* Sr3Pt3Ga8 [C2/m]: r²SCAN colour CIELAB (L*) 82, colour CIELAB (a*) -2, colour CIELAB (b*) 5, colour CIELAB (C*) 5
* Zr12InSn3 [P4/mmm, #123]: r²SCAN colour CIELAB (L*) 77, colour CIELAB (a*) 1, colour CIELAB (b*) -3, colour CIELAB (C*) 3
* Y3NbPd12 [P4/mmm, #123]: r²SCAN colour CIELAB (L*) 77, colour CIELAB (a*) 4, colour CIELAB (b*) -3, colour CIELAB (C*) 5
* YZrGa3 [Cmcm]: r²SCAN colour CIELAB (L*) 73, colour CIELAB (a*) 1, colour CIELAB (b*) 4, colour CIELAB (C*) 4
* Sc4Mg3Ag [P4/mmm, #123]: r²SCAN colour CIELAB (L*) 79, colour CIELAB (a*) -1, colour CIELAB (b*) 1, colour CIELAB (C*) 1
* V3MnFe2 [P4/mmm, #123]: r²SCAN colour CIELAB (L*) 75, colour CIELAB (a*) 1, colour CIELAB (b*) -2, colour CIELAB (C*) 2
* BaRhIn2 [Cmcm, #63]: r²SCAN colour CIELAB (L*) 75, colour CIELAB (a*) 4, colour CIELAB (b*) 4, colour CIELAB (C*) 6
* SmPdSb2 [P4/nmm, #129]: r²SCAN colour CIELAB (L*) 73, colour CIELAB (a*) 10, colour CIELAB (b*) -1, colour CIELAB (C*) 10
* Ca3CuIn3Ge2 [P-62m, #189]: r²SCAN colour CIELAB (L*) 82, colour CIELAB (a*) -1, colour CIELAB (b*) 6, colour CIELAB (C*) 6
* YPd7Sb2 [I4/mmm, #139]: r²SCAN colour CIELAB (L*) 80, colour CIELAB (a*) 1, colour CIELAB (b*) 2, colour CIELAB (C*) 3
* Co5Ga4Ge [P4/mmm, #123]: r²SCAN colour CIELAB (L*) 74, colour CIELAB (a*) -1, colour CIELAB (C*) 4
* Mg2In [Pnma, #62]: r²SCAN colour CIELAB (L*) 94, colour CIELAB (a*) 0.00, colour CIELAB (b*) 1, colour CIELAB (C*) 1
* Mn2PdPt [I4/mmm, #139]: r²SCAN colour CIELAB (L*) 85, colour CIELAB (a*) -1, colour CIELAB (b*) 0.00, colour CIELAB (C*) 1
* Hf4NbSn3 [I4/mcm, #140]: r²SCAN colour CIELAB (L*) 72, colour CIELAB (a*) 1, colour CIELAB (b*) -3, colour CIELAB (C*) 3
* SrYPt4 [F-43m]: r²SCAN colour CIELAB (L*) 80, colour CIELAB (a*) 1, colour CIELAB (b*) 0.00, colour CIELAB (C*) 1
* CrIr [Cmmm]: r²SCAN colour CIELAB (L*) 81, colour CIELAB (a*) 0.00, colour CIELAB (b*) -5, colour CIELAB (C*) 5
* Ni2PdGe4 [R-3m, #166]: r²SCAN colour CIELAB (L*) 79, colour CIELAB (a*) 1, colour CIELAB (b*) -3, colour CIELAB (C*) 3
* Sr2Pd15Au2 [R-3m, #166]: r²SCAN colour CIELAB (L*) 80, colour CIELAB (a*) 1, colour CIELAB (b*) 5, colour CIELAB (C*) 5
* Rh4SiP [R-3m, #166]: r²SCAN colour CIELAB (L*) 76, colour CIELAB (a*) -1, colour CIELAB (b*) -4, colour CIELAB (C*) 4
* AgAu2Cd4 [R-3m, #166]: r²SCAN colour CIELAB (L*) 89, colour CIELAB (a*) 8, colour CIELAB (b*) 15, colour CIELAB (C*) 17
* Hf3Rh2Al3 [P-62m, #189]: r²SCAN colour CIELAB (L*) 81, colour CIELAB (a*) -1, colour CIELAB (b*) 3, colour CIELAB (C*) 4
* LaPd4Bi4 [I4/m, #87]: r2SCAN+rVV10 colour CIELAB (L*) 77, colour CIELAB (a*) 1, colour CIELAB (b*) 1, colour CIELAB (C*) 2
* CaPt5As [R-3, #148]: r²SCAN colour CIELAB (L*) 81, colour CIELAB (a*) 0.00, colour CIELAB (b*) 3, colour CIELAB (C*) 3
* La2MgNi2 [Immm]: r²SCAN colour CIELAB (L*) 80, colour CIELAB (a*) 1, colour CIELAB (b*) -3, colour CIELAB (C*) 3